Calculated properties

[HSE06+D3(BJ)] tetragonal Cu2Te (P4/nmm, no. 129): volume = 16.4 Å³ per atom
[r2SCAN+rVV10] hexagonal In2P2Sr (P6_3/mmc, no. 194): nearest neighbours (In–P) = 2.63 Å, nearest neighbours (Sr–P) = 3.06 Å
[PET-OMAD-S (machine-learned potential)] LaYAgCu (F-43m): bulk modulus = 64 GPa
[r2SCAN meta-GGA] orthorhombic Co5Ge3La (Cmcm, no. 63): electrons per atom (filled shells, Ge 4s) = 1.4, band centre from the Fermi level (filled shells, Ge 4s) = -9.40 eV, electrons per atom (filled shells, Ge 4p) = 3.1, band centre from the Fermi level (filled shells, Ge 4p) = -3.66 eV
[r2SCAN + SOC] tetragonal Al4Cr2Hf (I4/mmm, no. 139): magnetic anisotropy constant = -2.02 MJ/m³, magnetic anisotropy energy = -0.69 meV per magnetic atom
[r2SCAN meta-GGA] orthorhombic Ga2Ge2Sr3 (Immm, no. 71): bulk modulus = 45 GPa
[r2SCAN meta-GGA] tetragonal Ga3PdRh4 (P4/mmm, no. 123): states at the Fermi level = 0.65 per eV per atom
[r2SCAN meta-GGA] GaF3 (Pm-3m): energy above hull = 29 meV/atom, cohesive energy = 4.24 eV/atom, density = 3.96 g/cm³; vs expt.: GaF3 (R-3c): cohesive energy 4.35 eV per atom (heats of formation); GaF3 (trigonal, R-3c): density 4.47 g/cm³ (heated in F2 at 630 C)
[r2SCAN meta-GGA] monoclinic Au4InPd (C2/m, no. 12): elastic constant (C44) = 43.0 GPa, elastic constant (C55) = 25.2 GPa, elastic constant (C66) = 26.2 GPa, elastic constant (C15) = 1.4 GPa, elastic constant (C25) = 7.4 GPa, elastic constant (C35) = -12.1 GPa
[r2SCAN+rVV10] Imma NiFe2O4(101) [spinel (111)] on 4H SiC(10-10): work of separation = 3.13 J/m², shortest distance across = 1.66 Å, interface dipole = -1.12 eV
[HSE06 hybrid DFT] Ca4Ta2O9 (P-3c1): calculated least direct gap = 6.31 eV, calculated band gap with spin-orbit coupling = 6.27 eV, density = 5.47 g/cm³, energy above competing phases = -33 meV/atom
[r2SCAN meta-GGA] Ca6Ag5Bi (Immm): unscreened plasma energy of free electrons = 3.60 eV, least unscreened plasma energy over polarisations = 2.98 eV, lowest plasmon = 10.25 eV, plasmonic quality −ε1/ε2 at 633 nm = 0.37, sunlight absorbed by an opaque piece = 39 %, daylight through a 10 nm film = 39 %
[DD-RSH-CAM with spin-orbit coupling] monoclinic O8Ti3Zn2 (P2_1/c, no. 14): calculated band gap = 6.29 eV
[r2SCAN meta-GGA] hexagonal Bi2RuSc3Zr3 (P-62m, no. 189): field gradient Vzz (Sc) = -2.78 ×10²¹ V/m², field gradient's asymmetry (Sc) = 0.66, quadrupole coupling size (Sc) = 14.8 MHz, highest NQR line (Sc) = 3.03 MHz, field gradient Vzz (Zr) = 4.15 ×10²¹ V/m², field gradient's asymmetry (Zr) = 0.93
[r2SCAN+U shifted to the HSE06 gap] monoclinic O13P3Ti3 (P2_1/m, no. 11): refractive index at 589 nm (along b) = 1.89, refractive index at 589 nm (at 35° from c) = 1.89, refractive index at 589 nm (at 43° from a) = 1.94
[r2SCAN meta-GGA] tetragonal AlCuGa4 (I4/mcm, no. 140), germanium substituting for aluminum (Ge_Al), 1 in 4: substitution energy = 0.73 eV